Calculated properties

HSE06 predicts that K6PdTe2 (P-6) has a computed direct gap E$_g$^dir of 1.35 eV. HSE06 gives NaTaO$_3$ (Cmcm) a computed direct gap E$_g$^dir of 4.74 eV, a theoretical density of 7.03 g/cm³ and an E$_{compound}$ − E$_{competing}$ phases of 86 meV per atom. Experiment gives NaTaO3 (orthorhombic perovskite, Pnma) a band gap of 4.0 eV. Experiment gives NaTaO3 (perovskite type, Pnma) a density of 7.119 g/cm³ (X-ray cell volume). HSE06 gives Cs2Rb2SeS3 (Pmm2) a computed direct gap E$_g$^dir of 2.55 eV. HSE06 gives wurtzite-derived Zn$_3$MoN$_4$ a computed direct gap E$_g$^dir of 3.68 eV, a theoretical density of 5.93 g/cm³ and an E$_{compound}$ − E$_{competing}$ phases of -69 meV per atom.